Simulation summary

crystal & space group & functional & result \\
\hline
Fe₆CaP₄ & Amm2 & DFT-r2SCAN & cell volume (22 atoms) 277.0 Å³; volume per atom 12.59 Å³ \\
WTa₂HfC₄ & P2/m & DFT-r2SCAN & unit-cell volume (Z = 2) 179.0 Å³ \\
Ni₃Rh & I4/mmm & AM05 & conventional cell volume 89.89 Å³; number of formula units Z 2 \\
MoTlCl₆ & Cm & DFT-HSE06 & volume of the conventional unit cell (Z = 2) 513.4 Å³; volume per atom 32.09 Å³ \\